First-principles data

crystal	symmetry	theory	remark	total spin moment [μB per formula unit]
BaNi₂Pd₃	P6/mmm	DFT-r2SCAN	-	2.07
ZrTi₂N₄	Fd3̄m	DFT-r2SCAN	-	0.00
GdCo₉In₄	I4/mcm	PBE+U	another spin order may be lower	3.95
Li₂BaSnS₄	I4̄2m	DFT-r2SCAN	-	0.00
Fe₂GaMoO₆	R3	r²SCAN+U	-	7.0
ThFeB	I4₁md	DFT-r2SCAN	-	0.00
Ni₂Mn₂Cr₂O₉	P3̄c1	r²SCAN+U	-	0.00
Co₂NiPtCu₆	Pm	r²SCAN+rVV10	another spin order may be lower	3.52
HoSe₃	Cmcm	vdW-DF-cx	4f moments left out	0.00
K₉(CN₂)₄(N₃)	P1̄	DFT-r2SCAN	-	0.00
CoGe	Pm-3m	WC	-	0.69
Cs2SrMnBr6	Fm-3m	r²SCAN+rVV10	another spin order may be lower	5.0
LiFe2V3O8	P4332	r²SCAN+U	-	4.00
AcBO₃	Pm3̄m	DFT-r2SCAN	-	0.00
ZrVFe	Amm2	DFT-r2SCAN	-	0.73
ErAlB₂O₆	R3̄	DFT-HSE06	another spin order may be lower	3.0